{"compound": "monoclinic V₅Se₂S₂", "space_group": "No. 12", "system": "+2.4% biaxial strain in the (001) plane", "method": "TASK", "density of states within about 0.2 eV of the Fermi level [states/eV per atom]": 0.652}
{"compound": "rhombohedral GaGeSb₂", "space_group": "No. 166", "method": "WC", "density of states within about 0.2 eV of the Fermi level [states/eV per atom]": 0.510, "mean Fermi velocity [10⁵ m/s]": 11.08}
{"compound": "orthorhombic Ga₃Ir₅", "space_group": "No. 65", "method": "r2SCAN", "density of states within about 0.2 eV of the Fermi level [states/eV per atom]": 0.641}
{"compound": "U3Si", "space_group": "I4/mcm", "system": "+2.4% biaxial strain in the (100) plane, other dimensions held", "method": "PBEsol", "density of states within about 0.2 eV of the Fermi level [states/eV per atom]": 2.300, "energy relative to the unstrained cell [meV/atom]": 24.63, "mean in-plane stress, positive in tension [GPa]": 8.244}